Computed values

Rb3BP2 (C2/c)
functional: DFT (r2SCAN)
E_form: -0.54 eV atom⁻¹

Zr3Cu5Al3 (P3m1)
functional: DFT (r2SCAN)
E_form: -0.37 eV atom⁻¹

GaCl2 (gallium dichloride) (Pnna)
functional: r2SCAN+rVV10
E_form: -1.23 eV atom⁻¹
lab value: formation enthalpy = -168.2 kcal/mol for Ga2Cl4

purple plague (AuAl2)
functional: PBE+D3(BJ)
E_form: -0.40 eV atom⁻¹
lab value: formation enthalpy = -30.2 kcal/mol (298 K)

URuGe (Pnma)
functional: DFT (r2SCAN)
E_form: -0.54 eV atom⁻¹

Ba4SO3 (Pm-3m)
functional: DFT (LDA)
E_form: -2.45 eV atom⁻¹

SrGeN2 (C2/c)
functional: DFT (r2SCAN)
E_form: -0.64 eV atom⁻¹

hexagonal La(OH)3 (P63/m)
functional: DFT (r2SCAN)
E_form: -2.09 eV atom⁻¹
lab value: formation enthalpy = -1410 kJ/mol (298.15 K)

Cs4HgBi2 (P-3m1)
functional: r2SCAN+rVV10
E_form: -0.53 eV atom⁻¹

In2GaP3 (I-4m2)
functional: PET-OMAD-S (machine-learned potential)
E_form: -0.25 eV atom⁻¹

KAl(CO3)2 (R-3c)
functional: r2SCAN+rVV10
E_form: -2.14 eV atom⁻¹

Cs2NaCeF6 (P-3m1)
functional: r2SCAN+U
E_form: -3.54 eV atom⁻¹